With r2SCAN, we obtain for NaScNp2O8 [Cmmm] an electron density of states mass of 9.2 m_e, an effective density of conduction states at 300 K of 7e+20 per cm³, a distance to the next conduction band of its spin of 0.00 eV, a hole mass of 26 m_e, a hole density of states mass of 16 m_e and an effective density of valence states at 300 K of 1.5e+21 per cm³. Calculations on electrons as charge carriers in monoclinic Sr2Ca3P4 [P21/c] with r²SCAN+SOC (remark: The undoped crystal's own electrons and holes change the coefficient by 10 μV/K or more up to 10¹⁸ per cm³ at 900 K, and the second set's often at heavier doping and lower temperature too. Those values hang on the gap, and on giving electrons and holes the same relaxation time. r2SCAN usually makes a gap too narrow. HSE06 gives these bands a gap of 1.53 eV) yield a Seebeck coefficient at 600 K (doping 1e+18 per cm³) of -760 μV/K, a Seebeck coefficient at 600 K (doping 1e+19 per cm³) of -562 μV/K, a Seebeck coefficient at 600 K (doping 1e+20 per cm³) of -363 μV/K and a Seebeck coefficient at 600 K (doping 1e+21 per cm³) of -160 μV/K. Calculations on Ge incorporated on the As sublattice (Ge_As) in rhombohedral arsenic triiodide (AsI3) [R-3] with r²SCAN+rVV10, against HSE06's band edges yield a defect's acceptor level, above the valence-band top of 0.92 eV, a defect's deepest level, from the nearer band edge of 0.92 eV, a peak energy of the acceptor's emission of 1.53 eV and a defect's classical barrier to capture of 1.55 eV. Calculations on tetragonal CrCu2ZnN [P4/mmm] with r2SCAN yield a density of states within about 0.2 eV of the Fermi level of 0.345 states/eV per atom, a spin polarisation near the Fermi level of 8.18 % and a largest spin moment on one atom of 2.725 μB. With HSE06, we obtain for tetragonal La4In2O [I4/mmm] a density of states within about 0.2 eV of the Fermi level of 0.428 states/eV per atom. With PBEsol, we obtain for Ti incorporated on the vanadium sublattice (Ti_V) in cubic VW [Pm-3m] (1 in 16) a density of states within about 0.4 eV of the Fermi level of 0.928 states/eV per atom. With r2SCAN, we obtain for rhombohedral CsTl(BH4)2 [R-3m] a bulk over shear modulus of 2.23, a longitudinal sound speed of 2.61 km/s, a transverse sound speed of 1.38 km/s, a mean sound speed of 1.55 km/s, a Debye temperature of 188 K and a minimum lattice thermal conductivity of 0.50 W/(m K). Calculations on monoclinic RbFe2PdCl8 [C2/m] with r²SCAN+U+rVV10 yield a distance to the next valence band of its spin of 0.41 eV.